Computed values

r2SCAN gives Bi4Rh3Ca2 (Fmmm) a states at the Fermi level per eV per atom of its element (Ca 3d) of 0.13, a states at the Fermi level per eV per atom of its element (Rh 4d) of 0.58, a states at the Fermi level per eV per atom of its element (Bi 6s) of 0.020 and a states at the Fermi level per eV per atom of its element (Bi 6p) of 0.30.
r2SCAN gives Pt4Ti3Si4 (Immm) a states at the Fermi level per eV per atom of its element (Ti 3d) of 1.10, a states at the Fermi level per eV per atom of its element (Pt 5d) of 0.26 and a states at the Fermi level per eV per atom of its element (Si 3p) of 0.16.